First-principles data

r²SCAN gives TaTi3N4 [Pm-3m] an average linear CTE at 100 K of 3.3 10⁻⁶/K, an average linear CTE at 200 K of 6.0 10⁻⁶/K, an average linear CTE at 300 K of 7.5 10⁻⁶/K, an average linear CTE at 400 K of 8.3 10⁻⁶/K, an average linear CTE at 500 K of 8.7 10⁻⁶/K and an average linear CTE at 700 K of 9.2 10⁻⁶/K.

r²SCAN predicts that Ti3B4 [Immm] has an average linear CTE at 1000 K of 8.1 10⁻⁶/K and an average linear CTE at 1300 K of 8.3 10⁻⁶/K.

r²SCAN gives LaPO4 [P21/c] an average linear CTE at 1000 K of 9.3 10⁻⁶/K and an average linear CTE at 1300 K of 9.4 10⁻⁶/K.

r²SCAN gives Ir7Mg4As6 [Im-3m] an average linear CTE at 1000 K of 11.5 10⁻⁶/K and an average linear CTE at 1300 K of 11.6 10⁻⁶/K.

r²SCAN predicts that GdCu2O4 [C2/c] has an average linear CTE at 100 K of 2.5 10⁻⁶/K, an average linear CTE at 200 K of 5.4 10⁻⁶/K, an average linear CTE at 300 K of 6.9 10⁻⁶/K, an average linear CTE at 400 K of 7.6 10⁻⁶/K, an average linear CTE at 500 K of 8.0 10⁻⁶/K and an average linear CTE at 700 K of 8.4 10⁻⁶/K.

r²SCAN gives InBiO3 [Pna2_1] an average linear CTE at 1000 K of 10.7 10⁻⁶/K.

r²SCAN predicts that Al8Fe4U [I4/mmm] has an average linear CTE at 1000 K of 12.3 10⁻⁶/K and an average linear CTE at 1300 K of 12.4 10⁻⁶/K.

r²SCAN predicts that kagome SnCo has an average linear CTE at 1000 K of 11.9 10⁻⁶/K and an average linear CTE at 1300 K of 12.0 10⁻⁶/K.